Calculated properties

Q: What does DFT-r2SCAN give for Tb₂Os₂Al (space group Immm, No. 71)?
A: The energy relative to the most stable decomposition products is 15 meV per atom.

Q: What does r²SCAN+rVV10 give for Y4GaTe3 (space group P2/c)?
A: The unscreened plasma frequency is 3.02 eV, the Fermi velocity v_F (rms) is 5.91 ×10⁵ m/s, the figure of merit ρ_0λ is 32.3 ×10⁻¹⁶ Ω m², the minimum unscreened plasma frequency is 2.85 eV, the highest plasma frequency ω_p in any direction is 3.19 eV and the product of resistivity and electron mean free path along the most favourable axis is 29.6 ×10⁻¹⁶ Ω m².

Task: estimate the DFT-r2SCAN result for Li₂ZrGeSe₄ (space group P2/m, No. 10).
Answer: Zr-site V_zz -5.53 ×10²¹ V/m², η_Q(Zr) 0.02, absolute value of the nuclear quadrupole coupling constant of zirconium 23.5 MHz, highest NQR transition frequency for Zr 7.06 MHz, Ge-site V_zz 1.79 ×10²¹ V/m² and η_Q(Ge) 0.01

Q: What does DFT-HSE06 give for the point defect Hᵢ in Hg₂P₃Cl (space group C2/c, No. 15)?
A: The (1+/1-) thermodynamic transition level above the valence band edge is 1.56 eV and the (1+/1-) thermodynamic transition level below the conduction band edge is 0.18 eV.

Q: What does r²SCAN+rVV10 shifted to the HSE06 gap give for Tl₃CeDy₂S₆ (space group C2/m, No. 12)?
A: The 589 nm refractive index along an indicatrix axis inclined at 26° to a is 2.49, the RI at 589 nm (vibration direction 26° from b) is 2.49 and the refractive index n for 589 nm light polarised normal to (001) is 2.54.

Task: estimate the B3LYP result for zinc-blende AlP (space group F-43m).
Answer: elastic stiffness coefficient c33 134 GPa, elastic stiffness coefficient c44 68.6 GPa and elastic stiffness coefficient c66 68.6 GPa

Q: What does DFT-r2SCAN give for Co2GeSi (space group P21)?
A: The unscreened plasma frequency is 0.93 eV, the Fermi velocity v_F (rms) is 1.45 ×10⁵ m/s, the figure of merit ρ_0λ is 94.2 ×10⁻¹⁶ Ω m², the minimum unscreened plasma frequency is 0.91 eV, the highest plasma frequency ω_p in any direction is 0.95 eV and the product of resistivity and electron mean free path along the most favourable axis is 88.2 ×10⁻¹⁶ Ω m².

Q: What does r²SCAN+U give for FeZr₃F₁₅ (space group R3̄c, No. 167)?
A: The elastic stiffness constant C11 is 158 GPa, the elastic stiffness constant C12 is 57.3 GPa, the elastic stiffness constant C13 is 78.1 GPa, the elastic stiffness constant C33 is 202 GPa, the elastic stiffness constant C44 is 95.4 GPa and the elastic stiffness constant C14 is 39.4 GPa.

Q: What does DFT-r2SCAN give for FeNi₅ (space group C2/m, No. 12)?
A: The local magnetic moment on Fe is 3.04 μ_B.

Task: estimate the DFT-r2SCAN result for Cr₄GeSiC₂ (space group P6̄m2, No. 187).
Answer: atomic volume 11.3 Å^3/atom

Task: estimate the DFT-r2SCAN result for substitutional Sb on the Si site at the ZrSi(001)/Si(111) interface (incorporated dose: 0.49x10^14 at/cm2) (remark: the Fermi level reaches a band edge; an idealized interface; this method failed its lab check).
Answer: n-type SBH modulation by the interfacial dopant, relative to the undoped contact -0.09 eV

Q: What does DFT-r2SCAN give for Y₂Cu(SO₄)₂(TeO₃)₂ (space group P1̄, No. 2) (remark: without LO-TO splitting)?
A: The ω_max(Γ) is 1188 cm⁻¹.

Q: What does r²SCAN+rVV10 give for P63/mmc Ti2GaC(0001) on Fd-3m ZnGa2O4(111)?
A: The shortest interatomic distance across the interface is 2.06 Å and the interface dipole (ID) is 2.84 eV.

Task: estimate the rSCAN result for Hf₃Si (space group Pm3̄m, No. 221).
Answer: average Fermi velocity 3.839 10⁵ m/s

Task: estimate the r²SCAN with spin–orbit coupling result for electron transport in CaMgP₂O₇ (space group P1̄, No. 2).
Answer: S (300 K, doping 1e+18 cm⁻³) -405 uV/K, S (300 K, doping 1e+19 cm⁻³) -214 uV/K and S (300 K, doping 1e+20 cm⁻³) -69 uV/K

Task: estimate the rMS-RPBEl result for Pb₃Sn₂S₂Se₃ (space group R3m, No. 160).
Answer: E_f -0.38 eV per atom

Task: estimate the DFT-r2SCAN result for Ba6Sr10Ca (space group P-31m).
Answer: avg. Bader charge (Ba) 0.28 e, avg. Bader charge (Sr) -0.09 e and avg. Bader charge (Ca) -0.76 e

Task: estimate the PET-OMAD-S+D3(BJ) (machine-learned potential) result for Ba₃Bi₂P₄ (space group C2/c, No. 15).
Answer: atomic volume 29.9 Å^3/atom

Task: estimate the r²SCAN with HSE06's shift result for amorphous Ta85Ga8Zr7 oxide (remark: a learned potential made the glass).
Answer: theoretical band gap energy by the Tauc method 4.694 eV and refractive index at a wavelength of 633 nm 2.077

Q: What does r²SCAN+rVV10 give for pyrochlore lanthanum zirconate (110) on rhombohedral KHoS₂(0001)?
A: The W_sep is 0.728 J/m2, the shortest interatomic distance across the interface is 2.58 Å and the interface dipole (ID) is 2.27 eV.

Task: estimate the r²SCAN with HSE06 band edges result for the point defect V_Li in LiMg₄Os₂H₁₃ (space group P6₃/mmc, No. 194) (μ_i fixed by the host's decomposition phases) (remark: further charges may be stable).
Answer: formation energy with the Fermi level at midgap 1.56 eV

Task: estimate the BEEF-vdW result for Zr₅Ru₄Cu (space group P4/mmm, No. 123).
Answer: electronic DOS in a window of about ±0.2 eV centered on the Fermi energy 0.500 states/eV per atom

Q: What does r²SCAN with independent particles and r²SCANh's gap, where absorption reaches 1 per μm give for CuInTeS (space group I2₁2₁2₁, No. 24) (gap: own, wavelength: 589, thickness: 500)?
A: The E(α = 1 μm⁻¹) is 0.89 eV.

Task: estimate the DFT-r2SCAN result for the neutral point defect V_Zr in Zr₃N (space group R3̄c, No. 167) (32-atom host supercell).
Answer: mean radial shift ⟨Δr⟩ of the defect's first neighbours (negative if inward) 0.072 Å and maximum host-atom displacement Δr_max 0.138 Å

Q: What does DFT-r2SCAN give for Nb₃CoC (space group Cmcm, No. 63)?
A: The largest local spin moment inside an integration sphere is 1.35 μ_B.

Q: What does DFT-r2SCAN give for the (001) surface of ZrPtZn5 (space group P4/mmm) (ending in ZrZn over 2 Zn)?
A: The workfunction is 3.40 eV.

Task: estimate the HSE06 with spin–orbit coupling result for p-type carriers in AgAlTeSe (space group I2₁2₁2₁, No. 24).
Answer: highest power factor normalised by the relaxation time at 300 K with a Seebeck coefficient of magnitude no less than 100 microvolts per K 9.8 ×10¹⁰ W/(m K² s)

Q: What does DFT-r2SCAN give for Ta₅W₂ (space group C2/m, No. 12) ((001) biaxial strain, ε = -1.5%)?
A: The electronic DOS in a window of about ±0.2 eV centered on the Fermi energy is 0.866 states/eV per atom, the E_strain is 9.338 meV per atom and the half-trace of the in-plane stress tensor (compression negative) is -5.790 GPa.

Q: What does GFN1-xTB (tight binding) give for Sn₄SiCGe₄ (space group P1, No. 1) ((001) biaxial strain, ε = +1%)?
A: The atomic volume is 23.4 Å^3/atom.

Task: estimate the DFT-HSE06 result for PbNiO₃ (space group R3c, No. 161).
Answer: largest unsigned sphere-projected magnetic moment among nickel sites 1.69 μ_B

Q: What does DFT-r2SCAN give for SrMo₂O₇ (space group P2₁/c, No. 14) (temperature: 300)?
A: The c-axis κ_lat at 300 K from first-principles Boltzmann transport (r²SCAN) is 0.82 W/m-K.

Task: estimate the DFT-r2SCAN result for La₂GaN₃ (space group C2/c, No. 15).
Answer: La 5d electron count per atom (filled states) 1.5, VBM-referenced center of mass of the occupied La 5d partial DOS -2.08 eV, La 4f electron count per atom (filled states) 0.2, VBM-referenced center of mass of the occupied La 4f partial DOS -1.21 eV, Ga 4s electron count per atom (filled states) 0.7 and VBM-referenced center of mass of the occupied Ga 4s partial DOS -7.80 eV